DFT results

Q: What does r2SCAN give for Hf4Ru7Ge6 (space group #229)?
A: The modulus of rigidity is 120 GPa, the modulus of elasticity in tension is 302 GPa, the ν is 0.26, the calculated density is 11.6 g/cm^3, the bulk modulus under hydrostatic loading is 210 GPa and the universal elastic anisotropy index is 0.01.

Task: estimate the r2SCAN+rVV10 result for Pnma yttrium orthoaluminate (100)/C2/c LiTa3O8(110).
Answer: work of separation 1.82 J/m2, closest atomic contact across the interface 1.86 Å and interface dipole -1.46 eV

Q: What does HSE06 give for CsK2CuO2 (space group #58)?
A: The computed direct gap E_g^dir is 3.18 eV and the computed E_gap with SO coupling is 3.02 eV.

Q: What does HSE06 give for K2LiTiP2 (space group #72)?
A: The computed band gap is 1.6 eV.

Q: What does r2SCAN+rVV10 give for CsBSe2 (space group #15)?
A: The electron effective mass m* is 0.71 m_0.

Task: estimate the r2SCAN result for ZnInGaO4 (space group #10).
Answer: calculated density 6.39 g/cm^3, energy above the lowest-energy combination of other phases 13 meV/atom and E_coh 4.47 eV/atom
Experimentally, ZnInGaO4 (amorphous) has a density of 5.9 g/cm³ (film, X-ray reflectivity).

Task: estimate the r2SCAN result for TiRhAu4 (space group #8).
Answer: C11 205 GPa, C12 120 GPa, C13 122 GPa, C22 218 GPa, C23 100 GPa and C33 212 GPa

Q: What does PBEsol+DMFT at 600 K with a fixed double counting give for HfMnP (space group #62)?
A: The minimum of the magnetic-ion character at the VBM and at the CBM (DMFT, 0 if gapless or if the gap is set by a wide band) is 0.00 % and the DMFT lasting moment m averaged over the Mn sites is 1.76 μB.

Task: estimate the r2SCAN with HSE06 band edges result for Mn on Mg's site in Mg2GeSiN4 (space group Pmn21) (in the growth that favours it most).
Answer: defect formation energy at the valence band maximum (q = -1) 5.49 eV

Q: What does HSE06 give for BaNp(PO4)2 (space group #15)?
A: The optical dielectric constant is 3.23, the refractive index n is 1.80, the birefringence is 0.124, the optical reflectivity at photon energies below E_g is 0.081 and the electronic polarisability is 16.1 Å³ per formula unit.

Task: estimate the r2SCAN result for Cr2TeSe2 (space group #71).
Answer: formation enthalpy -0.6 eV/atom

Q: What does r2SCAN give for Y2MnS4 (space group #227)?
A: The formation enthalpy is -2.0 eV/atom.